Computed values

1. Zn2CuRh3Mg3 (P-62m): r²SCAN energy above the ground-state hull 78 meV/atom, cohesive energy of the solid 3.49 eV per atom, DOS at the Fermi level 0.31 per eV per atom, band value of the electronic specific heat coefficient 6.66 mJ/(mol K²), mass per unit volume 7.38 g/cc
2. Ga7Cu2Y3 (Cmmm): r²SCAN energy above the ground-state hull 47 meV/atom, cohesive energy of the solid 3.91 eV per atom, DOS at the Fermi level 0.38 per eV per atom, band value of the electronic specific heat coefficient 10.8 mJ/(mol K²), mass per unit volume 6.57 g/cc
3. HfGa2Al6 (C2/m): r²SCAN energy above the ground-state hull 87 meV/atom, cohesive energy of the solid 3.85 eV per atom, DOS at the Fermi level 0.35 per eV per atom, band value of the electronic specific heat coefficient 7.38 mJ/(mol K²), mass per unit volume 5.30 g/cc, ΔH_f (incl. SOC) -0.113 eV per atom
4. Ti4C2PS (P-6m2): r²SCAN energy above the ground-state hull 11 meV/atom, cohesive energy of the solid 6.31 eV per atom, DOS at the Fermi level 0.40 per eV per atom, band value of the electronic specific heat coefficient 7.52 mJ/(mol K²), mass per unit volume 4.62 g/cc
5. Mg2Ni5Si4 (Fmmm): r²SCAN energy above the ground-state hull 91 meV/atom, cohesive energy of the solid 4.51 eV per atom, DOS at the Fermi level 0.39 per eV per atom, band value of the electronic specific heat coefficient 10.1 mJ/(mol K²), mass per unit volume 5.05 g/cc
6. Zn3Gd (Cmcm): r²SCAN energy above the ground-state hull 0.0 meV/atom, cohesive energy of the solid 2.48 eV per atom, DOS at the Fermi level 0.51 per eV per atom, band value of the electronic specific heat coefficient 4.84 mJ/(mol K²), mass per unit volume 8.01 g/cc
7. Pu5NaCl12 (C2/m): r²SCAN+rVV10 energy above the ground-state hull 75 meV/atom, cohesive energy of the solid 4.28 eV per atom, DOS at the Fermi level 0.71 per eV per atom, band value of the electronic specific heat coefficient 30.1 mJ/(mol K²), mass per unit volume 5.90 g/cc, ΔH_f (incl. SOC) -2.237 eV per atom
8. Ga2V3O8 (Cmce): r²SCAN energy above the ground-state hull 37 meV/atom, cohesive energy of the solid 5.67 eV per atom, DOS at the Fermi level 0.17 per eV per atom, band value of the electronic specific heat coefficient 5.1 mJ/(mol K²), mass per unit volume 5.04 g/cc
9. Y3PSe2 (Immm): r²SCAN energy above the ground-state hull 3 meV/atom, cohesive energy of the solid 5.51 eV per atom, DOS at the Fermi level 0.36 per eV per atom, band value of the electronic specific heat coefficient 5.10 mJ/(mol K²), mass per unit volume 5.34 g/cc
10. Rh3Dy2Si5 (Ibam): r²SCAN energy above the ground-state hull 0.0 meV/atom, DOS at the Fermi level 0.38 per eV per atom, band value of the electronic specific heat coefficient 8.9 mJ/(mol K²), mass per unit volume 7.92 g/cc
11. GaTiHf2 (P4/mmm): r²SCAN energy above the ground-state hull 106 meV/atom, cohesive energy of the solid 5.33 eV per atom, DOS at the Fermi level 0.74 per eV per atom, band value of the electronic specific heat coefficient 7.00 mJ/(mol K²), mass per unit volume 10.6 g/cc, ΔH_f (incl. SOC) -0.268 eV per atom
12. Gd3Cu2Ge4 (C2/m): r²SCAN energy above the ground-state hull 0.0 meV/atom, cohesive energy of the solid 4.67 eV per atom, DOS at the Fermi level 0.29 per eV per atom, band value of the electronic specific heat coefficient 6.03 mJ/(mol K²), mass per unit volume 8.16 g/cc
13. Zn3AuBa (I4mm): r²SCAN energy above the ground-state hull 54 meV/atom, cohesive energy of the solid 2.35 eV per atom, DOS at the Fermi level 0.50 per eV per atom, band value of the electronic specific heat coefficient 5.95 mJ/(mol K²), mass per unit volume 7.94 g/cc, ΔH_f (incl. SOC) -0.382 eV per atom
14. TaZrCr2O8 (Cmmm): r²SCAN+U energy above the ground-state hull 71 meV/atom, DOS at the Fermi level 0.26 per eV per atom, band value of the electronic specific heat coefficient 7.2 mJ/(mol K²), mass per unit volume 6.33 g/cc, ΔH_f (incl. SOC) -2.845 eV per atom
15. CuSr2Ba (Pnna): r²SCAN energy above the ground-state hull 79 meV/atom, cohesive energy of the solid 2.35 eV per atom, DOS at the Fermi level 0.96 per eV per atom, band value of the electronic specific heat coefficient 9.04 mJ/(mol K²), mass per unit volume 3.27 g/cc
16. ZrTiAl2 (P4/mmm): r²SCAN energy above the ground-state hull 30 meV/atom, cohesive energy of the solid 4.85 eV per atom, DOS at the Fermi level 0.48 per eV per atom, band value of the electronic specific heat coefficient 4.52 mJ/(mol K²), mass per unit volume 4.51 g/cc